[r2SCAN meta-GGA] TiGaB in No. 187: unit cell volume (3 atoms) = 36.50 Å³
[DFT-LDA] Fe2Pd4GeSi in P4/mmm (remark: not the ground state): unit cell volume = 104.8 Å³, number of atoms in the cell = 8
[HISS] PdAg2Ga in Fmmm: unit cell volume (Z = 8) = 524.1 Å³
[r²SCAN+rVV10] NaScI4 in No. 63: unit cell volume = 995.3 Å³, number of formula units Z = 4
[PET-OMat-S (machine-learned potential)] CoCu7 in No. 187: unit cell volume (Z = 1) = 101.4 Å³
[r²SCAN+rVV10] Na3Mg4Sn4 in No. 71: unit cell volume = 585.4 Å³, number of formula units Z = 2
[HSE06 hybrid DFT] InNbO3 in No. 12: unit cell volume = 694.0 Å³, number of formula units Z = 8
[DFT (PBEsol)] Mg2Cd3O5 in R3m: unit cell volume (hexagonal axes) = 434.7 Å³, number of formula units Z = 3
[r2SCAN meta-GGA] Co2Ge3O8 in No. 31: unit cell volume = 267.0 Å³, number of formula units Z = 2
[DFT (PBEsol)] NiZnAl in No. 131: unit cell volume (6 atoms) = 87.42 Å³
[r2SCAN meta-GGA] Co2RhPt2 in No. 107: unit cell volume (10 atoms) = 134.9 Å³
[r2SCAN meta-GGA] LaAs3O9 in No. 63: unit cell volume (52 atoms) = 576.2 Å³, volume per atom = 11.08 Å³
[GFN1-xTB (tight binding)] AlAs (aluminium arsenide) in No. 136: unit cell volume = 183.6 Å³, number of formula units Z = 4, volume per atom = 22.95 Å³
[HSE06 hybrid DFT] Ba6MgPbO2 in No. 225: unit cell volume (Z = 4) = 1359 Å³, volume per atom = 33.97 Å³
[PET-OMAD-S (machine-learned potential)] GeSi4C5 in No. 82: unit cell volume = 212.7 Å³, number of formula units Z = 2
[r2SCAN meta-GGA] Sc2ZrTiCo4 in P4/mmm (remark: doubtful): unit cell volume = 121.4 Å³, number of atoms in the cell = 8
[r²SCAN+rVV10] Nb4Si3GeS4 in No. 121: unit cell volume = 375.6 Å³, number of atoms in the cell = 24
[rev-vdW-DF2] ScNbMn2 in No. 123: unit cell volume (4 atoms) = 59.52 Å³
[SevenNet-0 (machine-learned potential)] NiCu3Al2 in Cmmm: unit cell volume (Z = 2) = 149.6 Å³
[r2SCAN meta-GGA] Ru3PtAl4 in No. 47: unit cell volume = 107.4 Å³, number of formula units Z = 1
[EAM (force field)] W3Pb in No. 223: unit cell volume (8 atoms) = 151.9 Å³, volume per atom = 18.99 Å³
[MACE-MPA-0 (machine-learned potential)] pyrite-type ruthenium(IV) sulfide in No. 205: unit cell volume = 183.8 Å³, number of formula units Z = 4
[r2SCAN meta-GGA] Nb3VAu2 in P1: unit cell volume = 101.3 Å³, number of atoms in the cell = 6
[DFT-LDA] CdI2-type stannic selenide: unit cell volume = 74.06 Å³, number of formula units Z = 1, volume per atom = 24.69 Å³
[SevenNet-l3i5 (machine-learned potential)] GePb3C3Sn in No. 25: unit cell volume = 165.4 Å³, number of atoms in the cell = 8
[r²SCAN+rVV10] TlLaI4 in No. 12: unit cell volume (Z = 2) = 551.6 Å³
[DFT (PBEsol)] LiGe2N3 in No. 36: unit cell volume (Z = 4) = 265.7 Å³
[r²SCAN+rVV10] Na2LuInO4 in No. 12: unit cell volume = 201.1 Å³, number of atoms in the cell = 16
[r2SCAN meta-GGA] Cs2MgSnBr6 in No. 225: unit cell volume = 1413 Å³, number of formula units Z = 4
[DFT-LDA] Ta2TiMoP4 in No. 156: unit cell volume (Z = 1) = 118.4 Å³
[r2SCAN meta-GGA] InFeB2O6 in R-3 (remark: not the ground state): unit cell volume (hexagonal axes) = 291.8 Å³, number of atoms in the cell = 30
[r2SCAN meta-GGA] ReP4 (rhenium tetraphosphide) in No. 2: unit cell volume = 160.3 Å³, number of formula units Z = 2, volume per atom = 16.03 Å³